| crystal | symmetry | system | functional | remark | computed electronic band gap [eV] | measured |
|---|---|---|---|---|---|---|
| CaPd2SnSi | I4mm | - | HISS | doubtful: it relaxed to a cell whose proportions differ from the given one's by over 8% | 0.00 | - |
| PuSe | R-3m | - | HSE06 | - | 0.00 | - |
| beta-NaFeO2-type ZnGeN2 | - | r2SCAN-optimized structure | G0W0@r2SCAN | - | 3.47 | band gap 3.3 eV (approximate value) |
| Cu2Cd Laves phase | P63/mmc | - | r2SCAN | - | 0.00 | - |
| VTaSe4 | P2/c | - | HSE06 | - | 0.00 | - |
| Rb2MgHF3 | - | (100) thin film, approximately 10 Å in thickness, {100}-oriented with respect to the parent tetragonal axes | HSEsol | - | 4.68 | - |
| Cs4AsF | C2/c | - | r2SCAN+rVV10 | - | 0.12 | - |
| KTiI3 | P1 | - | HSE06 | - | 2.25 | - |
| AgAlS2 | R3m | - | r2SCAN | - | 2.18 | AgAlS2 (chalcopyrite, I-42d): band gap 3.13 eV |
| PdGa2I8 | C2/m | - | r2SCAN+rVV10 | - | 1.24 | - |
| C7H7N5S | C2/c | - | HSE06 | - | 3.20 | - |
| CaPtSn | P-62m | - | HSE06 | - | 0.00 | - |
| MgCdO2 | Pmmn | - | B3PW91 | - | 2.82 | - |
| AgCu3Al2 | P3m1 | (11-20)-oriented surface, thickness t = 6.9 Å | r2SCAN | - | 0.00 | - |
| ZrSnSSe3 | P3m1 | at a pressure of 1 GPa | RS-DDH | - | 1.16 | - |
| TeSe2 | C2 | - | G0W0 with spin-orbit coupling | - | 1.09 | - |
| BaGa2I6 | P42/m | - | HSE06 | - | 3.34 | - |
| CaFe2O4 | P21 | - | HSE06 | - | 4.60 | CaFe2O4 (orthorhombic, Pnma): band gap 1.9 eV |
| Mg3Rh3Ga | Cmmm | - | LDA | - | 0.00 | - |
| Ti6ZnSn | P4/mmm | (1,1) superlattice | HSE06 | - | 0.00 | - |
| WNi4Ru | F-43m | - | r2SCAN | - | 0.00 | - |
| c-BN | - | under biaxial strain of +1% in the (111) plane, other dimensions fixed | BLYP+D3(BJ) | - | 4.83 | unstrained BN (zincblende, F-43m): band gap 6.4 eV (300 K, indirect) |
| Nb2MoWB2 | Pm | - | PBEsol | - | 0.00 | - |
| Rb2UI2Cl4 | I4/mmm | - | HSE06 | - | 3.13 | - |
| CsCmS2 | R-3m | - | r2SCAN+rVV10 | - | 2.26 | - |
| Ca6IrTe2 | P-62m | - | r2SCAN+rVV10 | - | 0.00 | - |
| BaTa2O6 | P-31m | +0.8% biaxial strain in the (0001) plane | DD-r2SCANH | - | 6.84 | unstrained BaTa2O6 (orthorhombic): band gap 4.1 eV |
| LaNiSnN | P4/nmm | - | HSE06 | - | 0.00 | - |
| InAl4Sb5 | R3m | - | DD-PBE0 | - | 1.29 | - |
| ordered ZnTe0.5Se0.5 | I-42d | - | G0W0 with spin-orbit coupling | - | 2.38 | ZnTe0.5Se0.5 (alloy, F-43m): band gap 2.3 eV |
| Al2AsSb | P3m1 | -1.2% biaxial strain in the (10-10) plane | HSE06 | - | 0.85 | - |
| Ca2NiIrI | P-6m2 | - | HSE06 | - | 0.00 | - |